Calculated properties

At the r2SCAN+rVV10 level, monoclinic CuHfS5Ta in No. 11 shows a splitting between the top two valence bands at the VBM of 0.27 eV, a closest approach in energy of the next band to the lowest conduction band in the vicinity of the CBM of 0.06 eV, a minimum VB1–VB2 splitting over states near the VBM of 0.14 eV, a smallest effective mass of holes parallel to the layers of 0.50 m_e and an in-plane hole effective mass anisotropy (max/min) of 3.3.

According to GGA-PBEsol, tetragonal Al3As2GaSb2 in No. 115 has a heat of formation of -0.2 eV/atom.

According to r2SCAN+rVV10, orthorhombic Hg3Se4Tl2 in No. 21 has a heat of formation of -0.2 eV/atom.

According to GW (G0W0@PBE), AlN (under 10 GPa) has a calculated minimum direct energy gap of 6.087 eV. Experimentally, AlN (P63mc) at ambient pressure has a band gap of 5.9 eV.

According to a fit to the RPA's screening (on r2SCAN's bands), trigonal I6Na2Po in No. 162 has a reciprocal screening length of 1.09 Å⁻¹.

At the r²SCAN level, hexagonal HScSn in No. 187 shows a plasma energy ħω_p (r2SCAN) of 5.62 eV, an electrical resistivity of a square nanowire 8 nm wide at 300 K (r2SCAN) of 28.3 micro-ohm cm, an electrical resistivity due to phonon scattering at 77 K, calculated with Ziman's formula and the r2SCAN functional of 5.29 micro-ohm cm, a relative temperature coefficient of the electron-phonon resistivity, d(ln ρ)/dT, at 300 K of 0.349 % per K, a Drude momentum relaxation time at T = 300 K calculated with r²SCAN of 6.3 fs and a resistivity ratio of the least conductive to the most conductive direction at the r2SCAN level of 5.25.

According to GGA-PBEsol, orthorhombic Ni2ScZr3 in No. 42 (wavelength: 633, thickness: 10) has a minimum plasma frequency over polarization directions of 2.31 eV, a plasma frequency anisotropy ω_p,mid/ω_p,max along the principal axes of 0.91, a reflectivity R(λ = 633 nm) of 65 %, a localised surface plasmon Q factor (−ε_1/ε_2) for 633 nm light of 0.44, a CIELAB lightness of 82 and a red–green coordinate a* of 1.

According to r2SCAN+rVV10, orthorhombic GeSeTe3Zr in No. 31 has a mass per unit volume of 5.64 g/cm^3, an energy above the convex hull of competing phases of 23 meV/atom and an atomization energy per atom of 4.06 eV/atom.

At the revTPSS level, tetragonal BiKMg in No. 129 shows an electron band mass of 0.07 m_e.

At the GGA-PBE level, rhombohedral Al2InN4Sc in No. 160 (remark: doubtful: it includes the strain energy of another functional's geometry) shows a heat of formation of -0.9 eV/atom.

At the r²SCAN level, tetragonal Cl5Cs2OV in No. 107 shows a total magnetic moment per atom of 0.0 μB/atom.

According to r²SCAN, cubic AgMo3 in No. 221 has a density of electronic states g(E) within roughly 0.2 eV on either side of the Fermi level of 0.549 states/eV per atom, an average Fermi velocity of 6.883 10⁵ m/s, a Hill-averaged shear modulus G_H of 92.33 GPa, a Young's modulus E in the Hill approximation of 245.0 GPa, a c11 of 289.2 GPa and a c12 of 208.9 GPa.

At the r²SCAN level, LiN in P4/mbm shows a total magnetic moment per atom of 0.0 μB/atom.

According to r²SCAN, rhombohedral C2MoV in No. 160 has a mass per unit volume of 5.903 g/cm^3, a nearest-neighbor distance averaged over all atoms of 1.967 Å, a lattice parameter a of 3.228 Å, a unit-cell edge length c of 15.98 Å and a mean V-site bond distance (CN = 4) of 1.953 Å.

According to PBE0@PBE, zinc-blende CdSe ((111)-plane biaxial strain: +0.8%) has a calculated E_g of 2.0 eV. Experiment gives unstrained CdSe (zincblende, F-43m) a band gap of 1.7 eV (300 K).

At the r²SCAN level, Re2BeAl in P4mm shows a heat of formation of -0.3 eV/atom.